Computed values

tetragonal Al$_2$CuAgS$_4$ (space group I-42m) by perturbation theory (r2SCAN) => high-frequency dielectric constant ε$_∞$ used in the AMSET calculation 5.6
triclinic Ta$_2$Se$_9$ (space group P-1) by r2SCAN+rVV10 => enthalpy of formation -0.52 eV atom⁻¹
trigonal TiZrHfSe$_6$ (space group P312) by r2SCAN+D3(BJ) => calculated energy gap 0.31 eV
monoclinic WNb$_2$S$_6$ (space group C2/m) by r2SCAN+rVV10 => principal component of the electric field gradient at the tungsten site -21.0 ×10²¹ V/m², asymmetry parameter η of the W EFG tensor 0.43, principal component of the electric field gradient at the niobium site -6.14 ×10²¹ V/m², asymmetry parameter η of the Nb EFG tensor 0.21, absolute value of eQV_zz/h at the niobium nucleus 47.5 MHz, frequency of the uppermost Nb NQR line 7.89 MHz
orthorhombic CuV (space group Cmmm), at the lattice parameters of VIr by LDA => density of electronic states g(E) within roughly 0.2 eV on either side of the Fermi level 1.299 states/eV per atom, average Fermi velocity 1.933 10⁵ m/s
hexagonal Ga$_3$RuNi$_2$Zr$_3$ (space group P-62m) by r2SCAN => N_4d(E$_F$) of Zr in states/(eV·Zr atom) 0.34, N_3d(E$_F$) of Ni in states/(eV·Ni atom) 0.23, N_4d(E$_F$) of Ru in states/(eV·Ru atom) 0.35, N_4s(E$_F$) of Ga in states/(eV·Ga atom) 0.012, N_4p(E$_F$) of Ga in states/(eV·Ga atom) 0.19
CoBaTe₂O₈ (space group #12), (100) surface plane, 8.5 Å slab by r2SCAN => net spin moment 0.25 μB per atom
orthorhombic Al$_2$In$_2$P$_3$As (space group Pmm2) by r2SCAN => calculated energy gap 1.55 eV
CaCuN (space group P42/mmc), N vacancy by r2SCAN with HSE06 band edges => ZPL (h⁺ capture at q = 0) 1.20 eV, reorganization energy for hole capture by the q = 0 defect 0.18 eV, mean energy of the phonons coupled to hole capture by a centre of charge 0 40 meV, lower limit of the Huang-Rhys parameter for hole capture at q = 0 4.6, classical hole capture barrier (q = 0) 1.46 eV, vertical emission energy for radiative hole capture by the 0 state 1.02 eV
tetragonal Ti$_2$AlAsO$_8$ (space group I-42d) by HSE06 => mean atomic volume 10.6 Å^3/atom
WAu4 (space group I4/m) by r2SCAN+rVV10 => density of electronic states g(E) within roughly 0.2 eV on either side of the Fermi level 0.894 states/eV per atom
NiSiF₆ (space group #148) by r2SCAN+U shifted to the HSE06 gap => static index of refraction (electronic only) 1.45, clamped-ion dielectric permittivity ε(∞) 2.09, RI at 589 nm 1.45, long-wavelength Δn 0.000, Δn at 589 nm 0.000, V-number 110